Fe2Li4OF8 (#9) by PBE+U => volume of the unit cell (Z = 4) 630.0 Å³, volume per atom 10.50 Å³
copper niobium sulfide (#121) by DFT (r2SCAN) => cell volume V (16 atoms) 298.7 Å³, volume per atom 18.67 Å³
boron fluoride oxide (#38) by DFT (r2SCAN) => volume of the unit cell 66.30 Å³, number of formula units Z 2, volume per atom 11.05 Å³
K2ZnC2O6 (#12) by DFT (r2SCAN) => unit-cell volume (Z = 2) 264.2 Å³, volume per atom 12.01 Å³
SnHf2SiO8 (Cmm2) by DFT-PBEsol => unit-cell volume 267.8 Å³, number of formula units Z 2
Zn2HgSbI3 (Pm) by DFT (LDA) => volume of the conventional unit cell (7 atoms) 246.2 Å³
GaAlSb2 (P3m1) by PBEsol+D3(BJ) => cell volume V (4 atoms) 111.8 Å³
Hf3CoSe6 (#148) by DFT (r2SCAN) => volume of the unit cell (hexagonal axes, 30 atoms) 662.4 Å³
Mo3W4N7 (#187) by DFT-PBEsol => unit cell volume 140.6 Å³, number of formula units Z 1, volume per atom 10.04 Å³
Al7TiV7BO28 (P1) by hybrid DFT (HSE06) => volume of the unit cell (Z = 1) 491.5 Å³
NbTi2Ge6 (#21) by PET-OMat-S (machine-learned potential) => unit-cell volume 293.0 Å³, number of formula units Z 2, volume per atom 16.28 Å³
ZrSc4N2 (#71) by DFT (r2SCAN) => unit cell volume 237.4 Å³, number of formula units Z 2
CoRh2Zn (P4/mmm) by DFT-PBEsol => conventional cell volume 51.18 Å³, number of formula units Z 1
KNaNbOF5 (Pna21) by DFT (r2SCAN) => cell volume (Z = 4) 567.0 Å³
PdLi2Br6 (#162) by DFT (LDA) => unit cell volume (Z = 1) 210.5 Å³
Ga2NP (#156) by DFT (r2SCAN) => unit cell volume (Z = 1) 62.53 Å³, volume per atom 15.63 Å³